Computed values

wurtzite InN (P63mc) by PET-MAD-S 1.6 (machine-learned potential) → unit cell volume 62.18 Å³, number of formula units Z 2
scandium aluminum nitride ScAlN₂ (R3m, #160) by DFT-PBE → conventional cell volume (hexagonal axes) 151.8 Å³, number of formula units Z 3, volume per atom 12.65 Å³
NaSb2 (Fd-3m) by SevenNet-0 (machine-learned potential) → cell volume V (24 atoms) 729.7 Å³
Li-Rh-Al compound LiRhAl₂ (Fm3̄m, #225) by DFT-r2SCAN → unit cell volume (16 atoms) 217.1 Å³
helvite (Be₃Mn₄Si₃O₁₂S) by HSE06+D3 (remark: D3 may have made this false) → cell volume V 554.8 Å³, number of formula units Z 2, volume per atom 12.06 Å³
Hf-Ta-Ga compound HfTaGa (Fmmm, #69) by r2SCAN+SOC → volume of the unit cell (Z = 8) 430.3 Å³, volume per atom 17.93 Å³
α-GeTe (R3m, #160) by DFT-PBEsol → unit cell volume (hexagonal axes) 155.9 Å³, number of formula units Z 3, volume per atom 25.99 Å³
La3In (P63/mmc) by DFT (LDA) → volume of the conventional unit cell 237.4 Å³, number of formula units Z 2